{"formula": "hexagonal In1 Rh1 Tb1", "sg": "P-62m, No. 189", "xc": "DFT-r2SCAN", "ΔE_f [eV per atom]": -0.9}
{"formula": "orthorhombic Ga1 Ti6 V1", "sg": "Amm2, No. 38", "xc": "DFT-r2SCAN", "ΔE_f [eV per atom]": -0.1}
{"formula": "orthorhombic Ge2 Ir1 Ni1", "sg": "Pmc21, No. 26", "xc": "DFT-r2SCAN", "ΔE_f [eV per atom]": -0.3}
{"formula": "rhombohedral Pt3 Te8", "sg": "R-3, No. 148", "xc": "MACE-MPA-0 (machine-learned potential)", "ΔE_f [eV per atom]": -0.3}
{"formula": "tetragonal Ir12 Ni1 Ru3", "sg": "P4/mmm, No. 123", "xc": "DFT-r2SCAN", "ΔE_f [eV per atom]": 0.0}
{"formula": "GaSCl", "sg": "R3m", "xc": "rev-vdW-DF2", "ΔE_f [eV per atom]": -1.0}
{"formula": "orthorhombic Ba2 Ge3 Sn1", "sg": "Pmm2, No. 25", "xc": "PBEsol+D3(BJ)", "ΔE_f [eV per atom]": -0.6}
{"formula": "trigonal Lu1 Mg1 Ni2 P2", "sg": "P-3m1, No. 164", "xc": "DFT-PBEsol", "ΔE_f [eV per atom]": -0.9}
{"formula": "cotunnite-type SrH2", "sg": "Pnma", "lab value": "formation enthalpy -42.3 kcal/mol (distorted PbCl2 type)", "xc": "BEEF-vdW, with its ensemble's spread", "ΔE_f [eV per atom]": -0.6}
{"formula": "trigonal Mo3 S3 Se5 V1", "sg": "P3m1, No. 156", "xc": "r2SCAN+D3(BJ)", "remark": "doubtful: it includes the strain energy of another functional's geometry", "ΔE_f [eV per atom]": -0.9}
{"formula": "triclinic Mo2 Si1 Zr2", "sg": "P-1, No. 2", "xc": "DFT-r2SCAN", "ΔE_f [eV per atom]": -0.4}
{"formula": "cubic Al1 Au2 Ga3", "sg": "Pn-3m, No. 224", "xc": "DFT-r2SCAN", "ΔE_f [eV per atom]": -0.3}
{"formula": "orthorhombic Al6 Nb1 Ta1", "sg": "Amm2, No. 38", "xc": "vdW-DF3-opt2", "remark": "doubtful: it includes the strain energy of another functional's geometry", "ΔE_f [eV per atom]": -0.4}